{"compound": "In3NPAs", "space_group": "Imm2, no. 44", "method": "r2SCAN", "Debye temperature ΘD from the average sound velocity [K]": 289.3}
{"compound": "In2Ga3As4Sb", "space_group": "Cm", "method": "MACE-MPA-0 (machine-learned potential)", "Debye temperature ΘD from the average sound velocity [K]": 239.5}
{"compound": "Ta2VB4", "space_group": "Immm, no. 71", "method": "PBEsol", "Debye temperature ΘD from the average sound velocity [K]": 686.0}
{"compound": "MoPt2-type VPt2", "method": "HSE06", "Debye temperature ΘD from the average sound velocity [K]": 366.4}
{"compound": "BaSb2B2O7", "space_group": "R32, no. 155", "method": "PBEsol", "Debye temperature ΘD from the average sound velocity [K]": 309.2}
{"compound": "Ti5Cu", "space_group": "Cmmm", "method": "PBEsol", "Debye temperature ΘD from the average sound velocity [K]": 345.9}
{"compound": "Lu2InS", "space_group": "R-3m", "method": "PBEsol", "Debye temperature ΘD from the average sound velocity [K]": 251.0}
{"compound": "Ti2RhAl5", "space_group": "C2/m, no. 12", "method": "r2SCAN", "Debye temperature ΘD from the average sound velocity [K]": 504.7}
{"compound": "Pb2Cd2S3Se", "space_group": "R-3m, no. 166", "method": "PBEsol", "Debye temperature ΘD from the average sound velocity [K]": 234.9}
{"compound": "Y4Co2In3Ga", "space_group": "Cm, no. 8", "method": "PET-OMat-S (machine-learned potential)", "Debye temperature ΘD from the average sound velocity [K]": 226.9}
{"compound": "CaCl2", "space_group": "Pbcn", "method": "PET-OMAD-S (machine-learned potential)", "Debye temperature ΘD from the average sound velocity [K]": 234.6}
{"compound": "Ga6PSb5", "space_group": "Pmm2, no. 25", "method": "PET-OMat-S (machine-learned potential)", "Debye temperature ΘD from the average sound velocity [K]": 261.4}